First-principles data

Within a learned potential, on a structure that it relaxed and DFT didn't, LuNiSn (Pnma) (partner: MgO(001)) is found to have a work of adhesion at the interface with MgO(001) by machine-learned force field (MLFF-optimised geometry, not DFT-optimised) of 0.61 J/m2, a MLIP wetting ratio with MgO(001) (MLIP-relaxed structure, no DFT relaxation) of 0.21 and a MLIP-predicted interfacial energy γ with MgO(001) for a geometry optimized by the MLIP rather than DFT of 2.00 J/m2.